DFT results

NbOF [P63mc] by r2SCAN+rVV10 -> cell volume V 72.54 Å³, number of formula units Z 2, volume per atom 12.09 Å³
MnP-type WP [Pnma] by DFT-r2SCAN -> cell volume V (Z = 4) 116.3 Å³
NiPdFe6 [P4/mmm] by PET-OMat-S (machine-learned potential) -> cell volume V 97.76 Å³, number of formula units Z 1
A15 Nb3Sb by DFT-PBEsol -> cell volume V 143.6 Å³, number of atoms in the cell 8
AlPd3Hf2Cl2 [I-4m2] by PBE+D3(BJ) -> cell volume V (Z = 2) 316.6 Å³
TaCr2Hg2S6 [C2/m] by r2SCAN+rVV10 -> cell volume V 490.8 Å³, number of atoms in the cell 22
TaRhSi [Pnma] by DFT-PBEsol -> cell volume V 172.1 Å³, number of formula units Z 4, volume per atom 14.34 Å³
Ba3Tb2O8 [Cmce] by DFT-r2SCAN -> cell volume V (Z = 4) 877.2 Å³
Co2MoTi3Si3 [Amm2] by SevenNet-0 (machine-learned potential) -> cell volume V 247.3 Å³, number of atoms in the cell 18
titanium mononitride (TiN) by PET-MAD-S 1.6 (machine-learned potential) -> cell volume V (8 atoms) 76.31 Å³
C8H4F2O2 [C2/c] by DFT (LDA) (remark: doubtful: it relaxed to a cell whose proportions differ from the given one's by over 8%) -> cell volume V 652.0 Å³, number of atoms in the cell 64, volume per atom 10.19 Å³
Ba2CoPtN [P4/mmm] by TM (remark: not the ground state; doubtful) -> cell volume V (Z = 1) 110.5 Å³
Sc8Sn2Se3S3 [C2/m] by HISS -> cell volume V 653.7 Å³, number of formula units Z 2
polar orthorhombic zirconium oxide by DFT-PBEsol -> cell volume V 134.8 Å³, number of atoms in the cell 12
PbSi7 [I-42m] by DFT-PBE -> cell volume V (16 atoms) 358.9 Å³, volume per atom 22.43 Å³
Ti2Zr2CaSr2BaO12 [R3m] by rigid-ion Morse (force field) -> cell volume V (hexagonal axes) 794.5 Å³, number of formula units Z 3
GaAgZr [Amm2] by PET-OMat-S (machine-learned potential) -> cell volume V (6 atoms) 111.3 Å³, volume per atom 18.54 Å³
Pt5NiAl9 [R3] by DFT-r2SCAN -> cell volume V (hexagonal axes) 701.1 Å³, number of formula units Z 3
SnSO [Pna21] by MACE-MPA-0+D3(BJ) (machine-learned potential) (remark: doubtful: it relaxed to a cell whose proportions differ from the given one's by over 8%) -> cell volume V (12 atoms) 193.4 Å³, volume per atom 16.11 Å³
Zr3Hf2TiGeSi2 [Amm2] by PET-MAD-S 1.6 (machine-learned potential) -> cell volume V (Z = 2) 342.7 Å³, volume per atom 19.04 Å³
Lu4IrCuZn2 [R-3m] by SevenNet-l3i5 (machine-learned potential) -> cell volume V (hexagonal axes, 24 atoms) 483.9 Å³
Cu4Pd4La3 [Immm] by DFT-r2SCAN -> cell volume V 431.0 Å³, number of formula units Z 2, volume per atom 19.59 Å³
NbTa2HfC4 [Pmm2] by PET-OMAD-S (machine-learned potential) -> cell volume V (8 atoms) 89.91 Å³
Pb2HgS2Cl2 [C2/m] by DFT-HSE06 -> cell volume V (14 atoms) 444.2 Å³
Pb2SnIn3Sb3 [R3] by DFT-PBEsol -> cell volume V (hexagonal axes, 27 atoms) 790.0 Å³
LiMoOF4 [P4/n] by r2SCAN+U+rVV10 -> cell volume V 170.9 Å³, number of formula units Z 2, volume per atom 12.21 Å³
Hf4Pd2In5 [P2/m] by DFT-r2SCAN -> cell volume V 229.5 Å³, number of formula units Z 1
BaTi4O9 [Pmmn] by PBE0 -> cell volume V (28 atoms) 346.1 Å³
BiAg3S4 [I-42m] by TM -> cell volume V (Z = 2) 392.4 Å³, volume per atom 24.53 Å³
strontium dinitrate (Sr(NO3)2) [Pa-3] by vdW-DF3-opt2 -> cell volume V (Z = 4) 462.6 Å³
La4RhAg2In [R-3m] by MACE-MPA-0 (machine-learned potential) -> cell volume V (hexagonal axes) 655.4 Å³, number of formula units Z 3, volume per atom 27.31 Å³
Mn2CrSi [Fm-3m] by DFT-PBEsol -> cell volume V 169.6 Å³, number of formula units Z 4